DFT results

InSbO4 (space group P21/c) / r2SCAN+SOC / undoped conductivity over relaxation time (best conducting, 900 K) 0.00022 ×10¹⁸ per Ω m s / undoped conductivity over relaxation time (second, 900 K) 0.00018 ×10¹⁸ per Ω m s / undoped conductivity over relaxation time (third, 900 K) 0.00018 ×10¹⁸ per Ω m s
orthorhombic SrIr2B2 (space group Fddd) / HSE06+SOC / undoped conductivity over relaxation time (c, 300 K) 51 ×10¹⁸ per Ω m s / undoped conductivity over relaxation time (c, 600 K) 54 ×10¹⁸ per Ω m s / undoped conductivity over relaxation time (c, 900 K) 60 ×10¹⁸ per Ω m s
monoclinic AgP3S6 (space group P2/c) / r2SCAN+SOC / undoped conductivity over relaxation time (best conducting, 900 K) 0.00011 ×10¹⁸ per Ω m s / undoped conductivity over relaxation time (second, 900 K) 0.00011 ×10¹⁸ per Ω m s / undoped conductivity over relaxation time (third, 900 K) 3.5e-05 ×10¹⁸ per Ω m s
trigonal Mg2Ga2Se5 (space group P-3m1) / r2SCAN+SOC (remark: The undoped crystal's own electrons and holes change the coefficient by 10 μV/K or more up to 10¹⁸ per cm³ at 900 K, and the second set's often at heavier doping and lower temperature too. Those values hang on the gap, and on giving electrons and holes the same relaxation time. r2SCAN usually makes a gap too narrow. HSE06 gives these bands a gap of 1.24 eV) / undoped conductivity over relaxation time (600 K) 0.0013 ×10¹⁸ per Ω m s / undoped conductivity over relaxation time (900 K) 0.034 ×10¹⁸ per Ω m s
monoclinic Sr6Se5 (space group C2/m) / r2SCAN+SOC (remark: The undoped crystal's own electrons and holes change the coefficient by 10 μV/K or more up to 10¹⁸ per cm³ at 300 K, up to 10²⁰ at 600 K and up to 10²⁰ at 900 K, and the second set's often at heavier doping and lower temperature too. Those values, of which some even have their sign reversed, hang on the gap, and on giving electrons and holes the same relaxation time. r2SCAN usually makes a gap too narrow. HSE06 gives these bands a gap of 0.71 eV) / undoped conductivity over relaxation time (best conducting, 300 K) 0.0022 ×10¹⁸ per Ω m s / undoped conductivity over relaxation time (best conducting, 600 K) 0.34 ×10¹⁸ per Ω m s / undoped conductivity over relaxation time (best conducting, 900 K) 2.0 ×10¹⁸ per Ω m s / undoped conductivity over relaxation time (second, 300 K) 0.0020 ×10¹⁸ per Ω m s / undoped conductivity over relaxation time (second, 600 K) 0.32 ×10¹⁸ per Ω m s / undoped conductivity over relaxation time (second, 900 K) 1.9 ×10¹⁸ per Ω m s
rhombohedral TlTbSe2 (space group R-3m) / HSE06 / undoped conductivity over relaxation time (900 K) 0.00025 ×10¹⁸ per Ω m s
orthorhombic SrSnS3 (space group Pnma) / HSE06+SOC / undoped conductivity over relaxation time (a, 900 K) 0.00053 ×10¹⁸ per Ω m s / undoped conductivity over relaxation time (b, 900 K) 0.0013 ×10¹⁸ per Ω m s / undoped conductivity over relaxation time (c, 900 K) 0.00017 ×10¹⁸ per Ω m s
orthorhombic Li7Sn2 (space group Cmmm) / r2SCAN+SOC (remark: The undoped crystal's own electrons and holes change the coefficient by 10 μV/K or more up to 10²⁰ per cm³ at 300 K, up to 10²¹ at 600 K and up to 10²¹ at 900 K, and the second set's often at heavier doping and lower temperature too. Those values, of which some even have their sign reversed, hang on the overlap, and on giving electrons and holes the same relaxation time. r2SCAN can close a real gap. HSE06 gives these bands no gap) / undoped conductivity over relaxation time (c, 300 K) 240 ×10¹⁸ per Ω m s / undoped conductivity over relaxation time (c, 600 K) 240 ×10¹⁸ per Ω m s / undoped conductivity over relaxation time (c, 900 K) 240 ×10¹⁸ per Ω m s
tetragonal CuIn3P2Te2 (space group P-4m2) / HSE06+SOC / undoped conductivity over relaxation time (600 K) 0.0035 ×10¹⁸ per Ω m s / undoped conductivity over relaxation time (900 K) 0.060 ×10¹⁸ per Ω m s
rhombohedral Cu3TaTe3Se (space group R3m) / r2SCAN+SOC (remark: The undoped crystal's own electrons and holes change the coefficient by 10 μV/K or more up to 10¹⁸ per cm³ at 900 K, and the second set's often at heavier doping and lower temperature too. Those values hang on the gap, and on giving electrons and holes the same relaxation time. r2SCAN usually makes a gap too narrow. HSE06 gives these bands a gap of 1.60 eV) / undoped conductivity over relaxation time (a, 600 K) 8.7e-05 ×10¹⁸ per Ω m s / undoped conductivity over relaxation time (a, 900 K) 0.0065 ×10¹⁸ per Ω m s / undoped conductivity over relaxation time (c, 600 K) 6.8e-05 ×10¹⁸ per Ω m s / undoped conductivity over relaxation time (c, 900 K) 0.0056 ×10¹⁸ per Ω m s
monoclinic Cu2InGaTe2Se2 (space group C2) / r2SCAN+SOC (remark: The undoped crystal's own electrons and holes change the coefficient by 10 μV/K or more up to 10¹⁹ per cm³ at 600 K and up to 10¹⁹ at 900 K, and the second set's often at heavier doping and lower temperature too. Those values, of which some even have their sign reversed, hang on the gap, and on giving electrons and holes the same relaxation time. r2SCAN usually makes a gap too narrow. HSE06 gives these bands a gap of 0.84 eV) / undoped conductivity over relaxation time (best conducting, 300 K) 0.0059 ×10¹⁸ per Ω m s / undoped conductivity over relaxation time (best conducting, 600 K) 0.21 ×10¹⁸ per Ω m s / undoped conductivity over relaxation time (best conducting, 900 K) 0.86 ×10¹⁸ per Ω m s / undoped conductivity over relaxation time (second, 300 K) 0.0048 ×10¹⁸ per Ω m s / undoped conductivity over relaxation time (second, 600 K) 0.18 ×10¹⁸ per Ω m s / undoped conductivity over relaxation time (second, 900 K) 0.74 ×10¹⁸ per Ω m s
orthorhombic Na2AuBi (space group Cmcm) / HSE06+SOC / undoped conductivity over relaxation time (c, 300 K) 0.0056 ×10¹⁸ per Ω m s / undoped conductivity over relaxation time (c, 600 K) 0.61 ×10¹⁸ per Ω m s / undoped conductivity over relaxation time (c, 900 K) 3.6 ×10¹⁸ per Ω m s
TlI-type tin monosulfide / HSE06+SOC / undoped conductivity over relaxation time (a, 300 K) 2.3e-05 ×10¹⁸ per Ω m s / undoped conductivity over relaxation time (a, 600 K) 0.012 ×10¹⁸ per Ω m s / undoped conductivity over relaxation time (a, 900 K) 0.13 ×10¹⁸ per Ω m s / undoped conductivity over relaxation time (b, 300 K) 4.1e-05 ×10¹⁸ per Ω m s / undoped conductivity over relaxation time (b, 600 K) 0.024 ×10¹⁸ per Ω m s / undoped conductivity over relaxation time (b, 900 K) 0.28 ×10¹⁸ per Ω m s
Ca5Ga2Sb6 (space group Pbam) / r2SCAN+SOC (remark: The undoped crystal's own electrons and holes change the coefficient by 10 μV/K or more up to 10¹⁹ per cm³ at 300 K, up to 10²⁰ at 600 K and up to 10²⁰ at 900 K, and the second set's often at heavier doping and lower temperature too. Those values, of which some even have their sign reversed, hang on the gap, and on giving electrons and holes the same relaxation time. r2SCAN usually makes a gap too narrow. HSE06 gives these bands a gap of 0.30 eV) / undoped conductivity over relaxation time (300 K) 0.52 ×10¹⁸ per Ω m s / undoped conductivity over relaxation time (600 K) 3.2 ×10¹⁸ per Ω m s / undoped conductivity over relaxation time (900 K) 6.7 ×10¹⁸ per Ω m s
Ag3PO4 (space group I-42m) / r2SCAN+SOC (remark: The undoped crystal's own electrons and holes change the coefficient by 10 μV/K or more up to 10¹⁹ per cm³ at 600 K and up to 10²⁰ at 900 K, and the second set's often at heavier doping and lower temperature too. Those values, of which some even have their sign reversed, hang on the gap, and on giving electrons and holes the same relaxation time. r2SCAN usually makes a gap too narrow. HSE06 gives these bands a gap of 1.64 eV) / undoped conductivity over relaxation time (a, 300 K) 0.00089 ×10¹⁸ per Ω m s / undoped conductivity over relaxation time (a, 600 K) 0.15 ×10¹⁸ per Ω m s / undoped conductivity over relaxation time (a, 900 K) 1.0 ×10¹⁸ per Ω m s / undoped conductivity over relaxation time (c, 300 K) 0.00068 ×10¹⁸ per Ω m s / undoped conductivity over relaxation time (c, 600 K) 0.11 ×10¹⁸ per Ω m s / undoped conductivity over relaxation time (c, 900 K) 0.78 ×10¹⁸ per Ω m s
orthorhombic LiSr2Si3 (space group Fddd) / r2SCAN+SOC (remark: The undoped crystal's own electrons and holes change the coefficient by 10 μV/K or more up to 10²⁰ per cm³ at 300 K, up to 10²⁰ at 600 K and up to 10²¹ at 900 K, and the second set's often at heavier doping and lower temperature too. Those values, of which some even have their sign reversed, hang on the gap, and on giving electrons and holes the same relaxation time. r2SCAN usually makes a gap too narrow. HSE06 gives these bands no gap) / undoped conductivity over relaxation time (a, 300 K) 2.0 ×10¹⁸ per Ω m s / undoped conductivity over relaxation time (a, 600 K) 6.7 ×10¹⁸ per Ω m s / undoped conductivity over relaxation time (a, 900 K) 12 ×10¹⁸ per Ω m s / undoped conductivity over relaxation time (b, 300 K) 3.4 ×10¹⁸ per Ω m s / undoped conductivity over relaxation time (b, 600 K) 10 ×10¹⁸ per Ω m s / undoped conductivity over relaxation time (b, 900 K) 18 ×10¹⁸ per Ω m s